## Ga₂GeS (space group I4̄2d, tetragonal), at 600 K
r²SCAN results
frequency below which phonons contribute 50% of κL: 47 1/cm
frequency below which phonons contribute 90% of κL: 116 1/cm

## CaMnTeO6 (space group P312), at 600 K
r2SCAN+U results
frequency below which phonons contribute 50% of κL: 94 1/cm
frequency below which phonons contribute 90% of κL: 217 1/cm

## Cu2ZnSiTe2Se2 (space group C2), at 300 K
r²SCAN results
frequency below which phonons contribute 50% of κL: 33 1/cm
frequency below which phonons contribute 90% of κL: 73 1/cm

## Sr₂SnO₂Se₂ (space group C2/m, monoclinic), at 300 K
r²SCAN results
frequency below which phonons contribute 50% of κL: 54 1/cm
frequency below which phonons contribute 90% of κL: 342 1/cm

## magnesium fluosilicate (space group R3̄, rhombohedral), at 600 K
r²SCAN results
frequency below which phonons contribute 50% of κL: 83 1/cm
frequency below which phonons contribute 90% of κL: 401 1/cm

## Nd₃MnGaS₇ (space group P6₃, hexagonal), at 300 K
r²SCAN results
frequency below which phonons contribute 50% of κL: 35 1/cm
frequency below which phonons contribute 90% of κL: 77 1/cm

## Cs₂ZrSe₃ (space group Cmcm, orthorhombic), at 300 K
r2SCAN+rVV10 results
frequency below which phonons contribute 50% of κL: 107 1/cm
frequency below which phonons contribute 90% of κL: 228 1/cm

## AgIn₂SbTe₂ (space group Cmc2₁, orthorhombic), at 300 K
r2SCAN+rVV10 results
frequency below which phonons contribute 50% of κL: 19 1/cm
frequency below which phonons contribute 90% of κL: 57 1/cm

## germanous oxide (space group P2₁2₁2₁, orthorhombic), at 600 K
r²SCAN results
frequency below which phonons contribute 50% of κL: 46 1/cm
frequency below which phonons contribute 90% of κL: 174 1/cm

## La2SiO4Se (space group Pbcm), at 300 K
r²SCAN results
frequency below which phonons contribute 50% of κL: 53 1/cm
frequency below which phonons contribute 90% of κL: 299 1/cm

## Y₃Sc₂Ga₃O₁₂ garnet, at 600 K
r²SCAN results
frequency below which phonons contribute 50% of κL: 57 1/cm
frequency below which phonons contribute 90% of κL: 169 1/cm

## ordered CaZr₀.₅Ti₀.₅O₃ (space group P2₁/c, monoclinic), at 300 K
r²SCAN results
frequency below which phonons contribute 50% of κL: 92 1/cm
frequency below which phonons contribute 90% of κL: 273 1/cm

## MnGa2TeO8 (space group Cmmm), at 600 K
r2SCAN+U results
frequency below which phonons contribute 50% of κL: 100 1/cm
frequency below which phonons contribute 90% of κL: 291 1/cm

## Sr₂MnSbO₆ (space group I4/m, tetragonal), at 300 K
r2SCAN+U results
frequency below which phonons contribute 50% of κL: 67 1/cm
frequency below which phonons contribute 90% of κL: 282 1/cm

## Ba₂AgAs (space group Fm3̄m, cubic), at 300 K
r2SCAN+rVV10 results
frequency below which phonons contribute 50% of κL: 44 1/cm
frequency below which phonons contribute 90% of κL: 90 1/cm

## TlPt₂Se₃ (space group P3̄m1, trigonal), at 300 K
r²SCAN results
frequency below which phonons contribute 50% of κL: 27 1/cm
frequency below which phonons contribute 90% of κL: 142 1/cm

## Ti₆Ge₅ (space group Ibam, orthorhombic), at 600 K
r²SCAN results
frequency below which phonons contribute 50% of κL: 77 1/cm
frequency below which phonons contribute 90% of κL: 203 1/cm

## SrCuSb (space group P6₃/mmc, hexagonal), at 600 K
r2SCAN+rVV10 results
frequency below which phonons contribute 50% of κL: 56 1/cm
frequency below which phonons contribute 90% of κL: 111 1/cm

## YRhF₆ (space group R3̄, rhombohedral), at 300 K
r²SCAN results
frequency below which phonons contribute 50% of κL: 42 1/cm
frequency below which phonons contribute 90% of κL: 161 1/cm

## KNa2BO3 (space group Pmmn), at 300 K
r²SCAN results
frequency below which phonons contribute 50% of κL: 66 1/cm
frequency below which phonons contribute 90% of κL: 217 1/cm

## erbium oxide fluoride (space group R3̄m, rhombohedral), at 300 K
r²SCAN results
frequency below which phonons contribute 50% of κL: 69 1/cm
frequency below which phonons contribute 90% of κL: 195 1/cm

## IrO₂F (space group Cc, monoclinic), at 600 K
r²SCAN results
frequency below which phonons contribute 50% of κL: 72 1/cm
frequency below which phonons contribute 90% of κL: 137 1/cm

## ordered K₂CuSb₀.₅As₀.₅ (space group Amm2, orthorhombic), at 300 K
r2SCAN+rVV10 results
frequency below which phonons contribute 50% of κL: 32 1/cm
frequency below which phonons contribute 90% of κL: 81 1/cm

## Al₅P₃Se₃ (space group Pmm2, orthorhombic), at 600 K
r²SCAN results
frequency below which phonons contribute 50% of κL: 69 1/cm
frequency below which phonons contribute 90% of κL: 178 1/cm

## ordered CaSe₀.₂₅S₀.₇₅ (space group P2/c, monoclinic), at 600 K
r²SCAN results
frequency below which phonons contribute 50% of κL: 67 1/cm
frequency below which phonons contribute 90% of κL: 163 1/cm

## SmBi2O4Cl (space group P4/mmm), at 600 K
r²SCAN results
frequency below which phonons contribute 50% of κL: 60 1/cm
frequency below which phonons contribute 90% of κL: 326 1/cm

## HgZnS2 (space group Pna21), at 300 K
r²SCAN results
frequency below which phonons contribute 50% of κL: 26 1/cm
frequency below which phonons contribute 90% of κL: 115 1/cm

## Ta2O5 (space group C2/m), at 300 K
r²SCAN results
frequency below which phonons contribute 50% of κL: 93 1/cm
frequency below which phonons contribute 90% of κL: 290 1/cm

## vanadyl selenite (space group P2₁/c, monoclinic), at 300 K
r2SCAN+U results
frequency below which phonons contribute 50% of κL: 71 1/cm
frequency below which phonons contribute 90% of κL: 322 1/cm

## ordered Cd₀.₈Zn₀.₂O (space group R3m, rhombohedral), at 300 K
r²SCAN results
frequency below which phonons contribute 50% of κL: 53 1/cm
frequency below which phonons contribute 90% of κL: 126 1/cm

## NaInSi₂O₆ clinopyroxene, at 300 K
r²SCAN results
frequency below which phonons contribute 50% of κL: 68 1/cm
frequency below which phonons contribute 90% of κL: 317 1/cm

## monoclinic lutetium sesquioxide (space group C2/m, monoclinic), at 600 K
r²SCAN results
frequency below which phonons contribute 50% of κL: 53 1/cm
frequency below which phonons contribute 90% of κL: 185 1/cm